Computed values

HSE06 gives interstitial Ag in amorphous MgAl2O4 (remark: this method missed its lab check; a learned potential made the glass; often inside a band) a standard deviation over sites of the vertical charge transition level above the VBM, charge 0 to -1 of 0.37 eV.
HSE06 gives an interstitial N atom (Nᵢ) in yttrium-oxygen glass (40 at.% Y and 60 at.% O) (remark: this method missed its lab check; a learned potential made the glass) a standard deviation over sites of the vertical charge transition level above the VBM, charge +1 to 0 of 0.44 eV, a standard deviation over sites of the vertical charge transition level above the VBM, charge 0 to +1 of 0.23 eV, a standard deviation over sites of the vertical charge transition level above the VBM, charge 0 to -1 of 0.38 eV, a standard deviation over sites of the vertical charge transition level above the VBM, charge -1 to 0 of 0.28 eV, a standard deviation over sites of the vertical charge transition level above the VBM, charge -2 to -1 of 0.22 eV and a standard deviation over sites of the vertical charge transition level above the VBM, charge -2 to -3 of 0.32 eV.
HSE06 predicts that Hf at the Al position (Hf(Al)) in aluminum-oxygen glass (40 at.% Al and 60 at.% O) (remark: this method missed its lab check; a learned potential made the glass) has a standard deviation over sites of the vertical charge transition level above the VBM, charge 0 to +1 of 0.49 eV and a standard deviation over sites of the vertical charge transition level above the VBM, charge -1 to 0 of 0.53 eV.
HSE06 predicts that an interstitial C atom (Cᵢ) in indium-gallium-zinc-oxygen glass (14.3 at.% In, 14.3 at.% Ga, 14.3 at.% Zn and 57.1 at.% O) (remark: this method missed its lab check; a learned potential made the glass; only 2 of 6 sites gave a value) has a standard deviation over sites of the vertical charge transition level above the VBM, charge 0 to +1 of 0.27 eV and a standard deviation over sites of the vertical charge transition level above the VBM, charge -1 to 0 of 0.15 eV.
HSE06 gives Se at the O position (Se(O)) in indium-oxygen glass (40 at.% In and 60 at.% O) (remark: this method missed its lab check; a learned potential made the glass) a standard deviation over sites of the vertical charge transition level above the VBM, charge +1 to +2 of 0.16 eV and a standard deviation over sites of the vertical charge transition level above the VBM, charge 0 to +1 of 0.16 eV.
HSE06 predicts that S at the N position (S(N)) in Si₃N₄ glass (remark: this method missed its lab check in oxides; a learned potential made the glass; only 2 of 6 sites gave a value) has a standard deviation over sites of the vertical charge transition level above the VBM, charge +2 to +1 of 0.41 eV and a standard deviation over sites of the vertical charge transition level above the VBM, charge -1 to 0 of 1.47 eV.